Computed values

Task: estimate the DFT (r2SCAN) result for AlNNiSc [P4/nmm].
Answer: L* value 69, CIELAB a* (+ red, − green) -3, color parameter b* 2 and chroma C* 4

Q: What does DFT (r2SCAN) give for B₃Nb₂ [Cmcm] (for T = 300 K) (remark: metallic, and in good metals electrons carry most of the heat; the lattice part leaves out scattering by electrons, so may be too high)?
A: The electron thermal conductivity ke at 300 K (WF law) is 62 W/mK, the lattice component of thermal conductivity (κl) is 69 W/mK, the lattice thermal conductivity κl in the absence of isotopic disorder is 71 W/mK, the κL at 100 nm grain size is 26 W/mK, the thermal diffusivity due to phonons is 25 mm²/s, the isochoric heat capacity Cv is 2.80 MJ/(m³ K) and the heat-capacity-weighted phonon–phonon linewidth in per cent of frequency is 0.40.

Task: estimate the HSE06 + SOC result for electrons in copper zinc silicon sulfide (Cu₂ZnSiS₄) [Pc].
Answer: thermopower at 900 K for a doping level of 1e+18 cm⁻³ -596 μV K⁻¹, thermopower at 900 K for a doping level of 1e+19 cm⁻³ -404 μV K⁻¹, thermopower at 900 K for a doping level of 1e+20 cm⁻³ -243 μV K⁻¹ and thermopower at 900 K for a doping level of 1e+21 cm⁻³ -115 μV K⁻¹

Task: estimate the DFT (r2SCAN) result for strontium tetraborate (SrB₄O₇) [Pmn2₁] (for T = 600 K).
Answer: phonon frequency at 50% of cumulative κ_lat (grain size 100 nm) 198 cm^-1 and phonon frequency at 90% of cumulative κ_lat (grain size 100 nm) 651 cm^-1

Task: estimate the DFT (r2SCAN) result for the (013) surface of Co2Si [Pnma] (ending in Co2Si over Co2Si).
Answer: isotropic surface stress f (tensile positive) 2.0 N/m

Task: estimate the DFT (r2SCAN) result for BaCu₂GeSn [P4/nmm].
Answer: n(Ba 5p) per atom summed over filled states 6.0, centroid of the occupied Ba 5p PDOS (EF = 0) -13.18 eV, n(Cu 3d) per atom summed over filled states 9.7, centroid of the occupied Cu 3d PDOS (EF = 0) -3.03 eV, n(Sn 5s) per atom summed over filled states 1.6 and centroid of the occupied Sn 5s PDOS (EF = 0) -7.20 eV

Q: What does hybrid DFT (HSE06) give for ordered PdGe₀.₅Si₀.₅ [P2₁] (remark: doubtful: it includes the strain energy of another functional's geometry)?
A: The enthalpy of formation is -0.46 eV/atom.

Task: estimate the DFT (r2SCAN) result for HfFe4B2 [P42/mnm].
Answer: density of states at the Fermi level 0.48 per eV per atom

Task: estimate the DFT (r2SCAN) result for Al₂Cu₃Mg [P4/mmm].
Answer: volume-normalised absorption cross-section of a small spherical particle in water over 400–700 nm 9.4 μm²/μm³ and volume-normalised absorption cross-section of a small spherical particle in water over 700–1350 nm 3.6 μm²/μm³

Task: estimate the PBE0 result for CLiSc [F4̄3m] (uniaxial strain ε = +2% along [111]).
Answer: computed lowest direct band-gap energy E_dir 2.323 eV

Task: estimate the DFT (r2SCAN) result for SrEuTcH6 [F-43m].
Answer: n(H 1s) per atom summed over filled states 1.2 and occupied H 1s band center relative to the valence band maximum -3.85 eV

Q: What does r²SCAN+rVV10 give for BaBr₆Na₂Sr [R3]?
A: The ΔE(VB1–VB2) is 0.01 eV.

Task: estimate the DFT (r2SCAN) result for Al₃Mn₄W [P4/mmm].
Answer: R(450 nm) 50 %, R(550 nm) 50 %, R(633 nm) 55 % and R(650 nm) 56 %

Task: estimate the MACE-MPA-0 (machine-learned potential) result for Ir₂Sn₂Zn [P3̄m1].
Answer: min. optical phonon freq. at Γ (imag. as negative) 74.10 cm^-1

Task: estimate the DFT (r2SCAN) result for BLaPRh₃ [Cmcm].
Answer: Drude plasma energy ħΩ_p 2.27 eV, vF,rms 3.19 ×10⁵ m/s, bulk resistivity × electron mean free path 31.8 ×10⁻¹⁶ Ω m², minimum plasma energy ħω_p 2.08 eV, maximum plasma frequency 2.41 eV and product of resistivity and electron mean free path along the most favourable axis 27.0 ×10⁻¹⁶ Ω m²

Task: estimate the r²SCAN+rVV10 result for MnSe₄Zr [C2/m] (for T = 300 K).
Answer: phonon frequency at 50% of cumulative κ_lat (grain size 100 nm) 49 cm^-1 and phonon frequency at 90% of cumulative κ_lat (grain size 100 nm) 131 cm^-1

Q: What does DFT (r2SCAN) give for BN₂Pm [R3̄c]?
A: The conduction-band density-of-states effective mass is 1.1 mₑ, the effective density of states in the conduction band at 300 K is 3e+19 cm⁻³, the energy separation between the two lowest conduction bands is 0.00 eV, the effective mass of a hole (m*h) is 1.4 mₑ, the effective hole mass for density of states calculations is 3.6 mₑ and the VB effective density of states at 300 K is 1.7e+20 cm⁻³.

Q: What does HSEsol give for IKO₁₆Sr₇TeV₄ [P1]?
A: The enthalpy of formation is -2.79 eV/atom.

Q: What does DFT (r2SCAN) give for CoMn₃ [Pm3̄m] (remark: doubtful)?
A: The density of states N(E) averaged over approximately EF ± 0.2 eV is 1.282 states/eV per atom, the average vF is 3.042 10⁵ m/s, the polycrystalline shear modulus in the Voigt-Reuss-Hill approximation is 145.8 GPa, the modulus of elasticity (Hill average) is 377.7 GPa, the C11 is 401.4 GPa and the C12 is 261.4 GPa.

Q: What does DFT (PBEsol) give for Be₅Fe [F4̄3m] (FM spin arrangement)?
A: The computed energy gap is 0.00 eV.

Q: What does DFT (r2SCAN) give for the (110) facet of Ba₄Ir₃O₁₀ [P2₁/c] (terminated by Ir over Ba and, on the other side, terminated by Ba over O, Ba and O)?
A: The average surface energy is 0.91 J m-2 and the mean direction-averaged surface stress (tensile positive) is 0.8 N/m.

Q: What does DFT (r2SCAN) give for MoNbO₈V [Cm] (remark: doubtful: the cell and its end members may not have kept one structure)?
A: The E_mix (ref. V₂MoO₈ and Nb₂MoO₈, both Cm) is 8.920 meV per atom.

Task: estimate the r²SCAN+SOC result for AlCuTiZn [F4̄3m].
Answer: enthalpy of formation -0.23 eV/atom

Q: What does r²SCAN+rVV10 give for GaNaSn₇ [P3m1]?
A: The crystal density is 5.53 g/cc, the energy above the lowest-energy combination of other phases is 22 meV per atom, the crystal binding energy relative to isolated atoms is 3.23 eV/atom and the electronic DOS g(EF) is 0.03 per eV per atom.